1. CuTi6Nb3O20 in C2: HSE06 volume 11.9 Å³ per atom
2. Ga4AsP3 in P-43m, manganese incorporated on the gallium sublattice: r2SCAN with HSE06 band edges transition level above valence band (0/-1) 0.37 eV, transition level below conduction band (0/-1) 1.57 eV
3. CrB-type NbB in Cmcm: r²SCAN mean Bader charge (Nb) 1.08 e, mean Bader charge (B) -1.08 e
4. Pd2CuIn in P4/mmm: r²SCAN electrons per atom (filled shells, Pd 4d) 9.4, band centre from the Fermi level (filled shells, Pd 4d) -3.12 eV, electrons per atom (filled shells, Cu 3d) 9.8, band centre from the Fermi level (filled shells, Cu 3d) -2.55 eV, electrons per atom (filled shells, In 5s) 1.2, band centre from the Fermi level (filled shells, In 5s) -6.26 eV
5. YSi2 (10-10) [P6/mmm]/SiC (110) [F-43m]: r2SCAN+rVV10 (remark: this method failed a lab check: work of separation) work of separation 2.32 J/m²
6. BaZnIn2Sn in I4mm: PBEsol + spin-orbit coupling phonon-limited resistivity at 300 K 30.0 μΩ cm
7. Nb5Pd4Au in P4/mmm: r²SCAN elastic constant (C11) 353 GPa, elastic constant (C12) 94.3 GPa, elastic constant (C13) 153 GPa, elastic constant (C33) 316 GPa, elastic constant (C44) 116 GPa, elastic constant (C66) 21.7 GPa
8. CoGe in F-43m: PET-OMat-S (machine-learned potential) volume 18.2 Å³ per atom
9. Na2LiAlH6 in R-3: r²SCAN electron effective mass 0.52 electron masses
10. CaNi5 in P6/mmm, (10-11) face, top layer half a layer of Ni, then Ni and CaNi2: r²SCAN moment within spheres of topmost atoms (Ni) 0.81 μB
11. Fe17Ni12 in I-43m: r²SCAN volume 11.5 Å³ per atom
12. NaBeB3O6 in Pna21: r²SCAN electrons per atom (filled shells, B 2p) 1.1, band centre from the valence band top (filled shells, B 2p) -4.34 eV, electrons per atom (filled shells, O 2p) 4.9, band centre from the valence band top (filled shells, O 2p) -2.61 eV
13. Ho2NiAs2 in P63/mmc: r²SCAN plasma energy (a) 2.3 eV, plasma energy (c) 1.7 eV
14. Zn2Sn2As3P in C2: r2SCAN+rVV10 lattice thermal conductivity in its best direction at 300 K by the Boltzmann equation in r2SCAN 19.40 W/(m K)
15. C22H32N2O11 in P1: r2SCAN+rVV10 elastic constant (C45) 0.4 GPa, elastic constant (C46) -1.5 GPa, elastic constant (C56) -0.9 GPa
16. CuN4H12I4 in C2/m: r2SCAN+U+rVV10 Curie temperature 0.65 K, mean field temperature 0.94 K, Curie Weiss temperature 0.94 K, magnon bandwidth 0.97 meV, spin wave stiffness 3.5 meV Å², exchange stiffness 0.00 pJ/m